HSE06 + SOC predicts that electrons in the conduction band of rock-salt CaSe (space group Fm-3m) has a thermoelectric power at 900 K and a carrier density of 1e+18 cm⁻³ of -630 uV/K, a thermoelectric power at 900 K and a carrier density of 1e+19 cm⁻³ of -432 uV/K, a thermoelectric power at 900 K and a carrier density of 1e+20 cm⁻³ of -240 uV/K and a thermoelectric power at 900 K and a carrier density of 1e+21 cm⁻³ of -84 uV/K.

r²SCAN + SOC gives p-type carriers in AgCuIn2Se4 (space group I-4) (remark: The undoped crystal's own electrons and holes change the coefficient by 10 μV/K or more up to 10¹⁸ per cm³ at 300 K, up to 10¹⁹ at 600 K and up to 10²⁰ at 900 K, and the second set's often at heavier doping and lower temperature too. Those values, of which some even have their sign reversed, hang on the gap, and on giving electrons and holes the same relaxation time. r2SCAN usually makes a gap too narrow. HSE06 gives these bands a gap of 0.77 eV) a thermoelectric power at 900 K and a carrier density of 1e+18 cm⁻³ of -81 uV/K, a thermoelectric power at 900 K and a carrier density of 1e+19 cm⁻³ of -22 uV/K, a thermoelectric power at 900 K and a carrier density of 1e+20 cm⁻³ of 273 uV/K and a thermoelectric power at 900 K and a carrier density of 1e+21 cm⁻³ of 160 uV/K.